When NbIr2Ga [I4/mmm] is calculated with HSE06, the lowest optical phonon at the zone centre (negative if imaginary) is 120.4 cm⁻¹.